* CaF2 (space group Fm-3m): DFT (PBE) cell volume (12 atoms) 167.3 Å³
* monoclinic hafnium titanium germanide (Hf2Ti3Ge4) (space group P2_1/c, no. 14): r2SCAN meta-GGA volume of the unit cell 301.9 Å³, number of atoms in the cell 18
* Hg4Cu (space group I4/mmm): optB88-vdW (remark: doubtful: it relaxed to a cell whose proportions differ from the given one's by over 8%) volume of the unit cell 207.0 Å³, number of atoms in the cell 10
* rhombohedral AlGeTe (space group R-3m, no. 166): vdW-DF3-opt2 unit-cell volume (hexagonal axes) 508.5 Å³, number of formula units Z 6
* monoclinic TaNbPt2Ga2 intermetallic (space group Pm, no. 6): r2SCAN meta-GGA unit cell volume 437.0 Å³, number of atoms in the cell 24
* RbAgO2 (space group Pmmm): SevenNet-l3i5 (machine-learned potential) volume of the conventional unit cell 75.00 Å³, number of atoms in the cell 4
* rhombohedral HfPd4Ga3 intermetallic (space group R-3m, no. 166): DFT (PBEsol) cell volume V (hexagonal axes) 364.3 Å³, number of atoms in the cell 24, volume per atom 15.18 Å³
* Hf5Ni (space group P4/mmm): MACE-MPA-0 (machine-learned potential) cell volume 121.0 Å³, number of formula units Z 1
* monoclinic F5Hg2Si (space group Cm, no. 8): r2SCAN+rVV10 volume of the conventional unit cell 277.4 Å³, number of formula units Z 2
* monoclinic BiGe4InSb2Te10 (space group Pm, no. 6): DFT (PBE) unit cell volume 594.4 Å³, number of formula units Z 1
* rhombohedral Ga2NP (space group R3m, no. 160): CHGNet 0.3.0 (machine-learned potential) unit cell volume (hexagonal axes, 12 atoms) 194.7 Å³
* gallium antimonide (GaSb): LAK conventional cell volume (Z = 4) 245.0 Å³